Computed values

With r2SCAN meta-GGA, we obtain for U2Ni21B6 (Fm-3m, #225) an unscreened plasma frequency of 2.40 eV, an rms electron group velocity at EF of 1.66 ×10⁵ m/s, a bulk resistivity × electron mean free path of 17.0 ×10⁻¹⁶ Ω m² and a current spin polarization of -8 %.
Calculations on beta1-Cu3Al (Fm-3m, #225) (+2% equibiaxial strain in (111), other strain components zero) with DFT (PBEsol) yield a lowest zone-centre optic mode frequency (negative when imaginary) of 140.8 1/cm.
Calculations on BaAgGa2Si (Imm2, #44) with r2SCAN meta-GGA yield a stiffness matrix element C44 of 41.0 GPa, a stiffness matrix element C55 of 51.0 GPa and a stiffness matrix element C66 of 35.6 GPa.
Calculations on N vacancy in Al2(CN2)3 (R-3c) (in equilibrium with the phases into which the crystal would decompose) with r2SCAN with HSE06 band edges (remark: further charges may be stable) yield a formation energy (EF = Eg/2) of 1.98 eV.
Calculations on Nb4MoRu3 (Pmmm, #47) with r2SCAN meta-GGA yield a shear modulus of 77.9 GPa, a Young's modulus of 211 GPa, a Poisson's coefficient ν of 0.35, a ρ_calc of 10 g cm⁻³, a B of 242 GPa and a universal anisotropy index (5G_V/GR + KV/KR − 6) of 0.11.
Calculations on Pt3AgB (C2/m) with r2SCAN meta-GGA yield a lightness in the CIE L*a*b* color space of 80, an a* (CIELAB colour) of 1, a yellowness (b*) of 9 and a CIELAB chroma C* of 9.
Calculations on orthorhombic CoTe2 (Pnnm, #58) with r2SCAN meta-GGA yield an unscreened Drude ħω_p of 3.19 eV, a smallest eigenvalue of the unscreened plasma frequency tensor of 2.93 eV, a first (lowest) plasmon energy of 18.70 eV, a fraction of incident sunlight absorbed by an opaque specimen of 51 %, a visible transmittance T_vis at a film thickness of 10 nm of 27 % and a width of the energy range where the principal components of Re ε differ in sign of 0.00 eV.
Calculations on Ag3TaSe2Te2 (Cmm2, #35) with HSE06 hybrid DFT yield a theoretical lowest direct bandgap of 2.526 eV.
Calculations on Ca2Sc4Sb3O2 (I4/mmm) with r2SCAN meta-GGA yield a n(Sc 3d) per atom summed over filled states of 1.8, a centroid of the occupied Sc 3d PDOS (EF = 0) of -2.91 eV, a n(Sb 5s) per atom summed over filled states of 1.6, a centroid of the occupied Sb 5s PDOS (EF = 0) of -10.25 eV, a n(Sb 5p) per atom summed over filled states of 4.4 and a centroid of the occupied Sb 5p PDOS (EF = 0) of -3.30 eV.
With r2SCAN meta-GGA, we obtain for Ni8ZnGe2 (C2/m, #12) an unscreened Drude ħω_p of 3.86 eV, a smallest eigenvalue of the unscreened plasma frequency tensor of 3.65 eV, a first (lowest) plasmon energy of 17.68 eV, a localized surface plasmon resonance quality factor −ε1/ε2 at 633 nm of 0.48, a fraction of incident sunlight absorbed by an opaque specimen of 37 % and a visible transmittance T_vis at a film thickness of 10 nm of 30 %.
Calculations on AuAmBr6 (C2/m, #12) with r2SCAN+rVV10 yield an electron effective mass m* of 1.70 m₀.
Calculations on Al3GeP2 (I-4m2) with DFT (PBEsol) yield a shear modulus of 34 GPa and a Young's modulus of 88 GPa.
Calculations on Al on Sn's site in Li2SnSe3 (Cc) with r2SCAN+rVV10 with HSE06 band edges yield a PL FWHM (300 K, electron capture, initial charge 0) of 0.40 eV.
With r2SCAN meta-GGA, we obtain for PtAu6In (Amm2, #38) a resistivity × MFP, worst axis of 15.7 ×10⁻¹⁶ Ω m².
With HSE06 hybrid DFT, we obtain for Ca4GeSi4O14·5H2O (P1, #1) a theoretical minimum direct band gap of 5.81 eV.
With r2SCAN meta-GGA, we obtain for Zr3Mn8Zn (P3m1, #156) a largest site-resolved magnetic moment of 3.34 μB, a magnetization of 0.00 T and an absolute spin polarisation at the Fermi level of 0.00 %.
With r2SCAN+U+rVV10, we obtain for RbMnSbCl6 (P312, #149) an energy offset ΔE to the next same-spin valence band of 0.00 eV.
With r2SCAN+rVV10, we obtain for C11H11N3O2 (Cc, #9) an energy above hull (E_hull) of 219 meV atom⁻¹, a cohesive energy of the solid of 5.00 eV/atom and a ρ_calc of 1.45 g cm⁻³.
Calculations on a-(HfO2)0.907(Al2O3)0.093 with r2SCAN with HSE06's shift (remark: a learned potential made the glass) yield a theoretical Tauc band gap of 5.514 eV and a RI at 633 nm of 2.049.
Calculations on Cs3Ga2F9 (P63/mmc) with r2SCAN meta-GGA (remark: without LO-TO splitting) yield an ω_max(Γ) of 577 1/cm.
Calculations on LiAl(PO4)(OH) (P-1, #2) (at T = 300 K) with r2SCAN meta-GGA yield a 50% quantile of the κL-weighted phonon frequency distribution of 101 1/cm and a 90% quantile of the κL-weighted phonon frequency distribution of 235 1/cm.
With r2SCAN meta-GGA, we obtain for Sr2MnZrS5 (Cmc2_1, #36) a n(Mn 3d) per atom summed over filled states of 5.3, a Mn 3d-band center vs. VBM (occupied states) of -2.18 eV, a n(Zr 4d) per atom summed over filled states of 2.6, a n(S 3p) per atom summed over filled states of 5.1 and a S 3p-band center vs. VBM (occupied states) of -2.36 eV.
With r2SCAN+rVV10, we obtain for Au (111) on cubic ZnS (110), fit 2 a smallest cross-interface atomic separation of 2.46 Å and an interface dipole Δ of 0.105 eV.
Calculations on VSiF7 (P-1, #2) with r2SCAN+U+rVV10 (remark: the magnetic order is undecided) yield a largest site-resolved magnetic moment of 1.54 μB, a magnetization of 0.18 T and an E(lowest non-FM order) − E(FM) of 0.0 meV per magnetic atom.